Simulation summary

DFT-r2SCAN gives RbPt2Ge2 (I4/mmm) a volume of the unit cell (Z = 2) of 239.1 Å³. DFT-PBEsol predicts that Cu4Ga2O7 (P63/mmc) has a volume of the unit cell (26 atoms) of 282.7 Å³. DFT-PBEsol gives I2O5 (P21/c) a volume of the unit cell (Z = 4) of 422.7 Å³. r2SCAN+U gives CaAgCoF6 (P212121) a volume of the unit cell of 513.4 Å³, a number of atoms in the cell of 36 and a volume per atom of 14.26 Å³. PBE0 gives Br2CdCl2Rb2 (I4/mmm, #139) a volume of the unit cell (Z = 2) of 476.7 Å³ and a volume per atom of 34.05 Å³. r2SCAN+rVV10 gives CaO3Sn (Pnma, #62) a volume of the unit cell (Z = 4) of 245.4 Å³ and a volume per atom of 12.27 Å³. DFT-r2SCAN predicts that LiBiB2O5 (C2/c) has a volume of the unit cell of 429.5 Å³ and a number of atoms in the cell of 36. PET-OMat-S (machine-learned potential) gives CaCuLaZn (P3m1, #156) a volume of the unit cell of 105.8 Å³ and a number of formula units Z of 1. r2SCAN+rVV10 predicts that HgGeTe5 (I-4) has a volume of the unit cell of 456.3 Å³, a number of formula units Z of 2 and a volume per atom of 32.59 Å³. SevenNet-l3i5 (machine-learned potential) predicts that wurtzite TeZn (P6_3mc, #186) has a volume of the unit cell of 118.7 Å³, a number of atoms in the cell of 4 and a volume per atom of 29.66 Å³. DFT-HSE06 predicts that Mg6STeSe4 (C2/m) has a volume of the unit cell of 498.5 Å³, a number of formula units Z of 2 and a volume per atom of 20.77 Å³. DFT-HSE06 gives Na4O4Ti (P-1, #2) a volume of the unit cell of 252.7 Å³, a number of atoms in the cell of 18 and a volume per atom of 14.04 Å³. DFT-r2SCAN gives Al2Si2Sr (P-3m1, #164) a volume of the unit cell of 113.4 Å³, a number of atoms in the cell of 5 and a volume per atom of 22.68 Å³. DFT-PBEsol gives O6Pb2TaTi (P4/mmm, #123) a volume of the unit cell (10 atoms) of 126.7 Å³. PET-MAD-S 1.6 (machine-learned potential) predicts that F8KScZn2 (Cm, #8) has a volume of the unit cell of 319.2 Å³ and a number of formula units Z of 2. vdW-DF-cx gives delta-Ni2Si a volume of the unit cell (Z = 4) of 128.8 Å³ and a volume per atom of 10.73 Å³.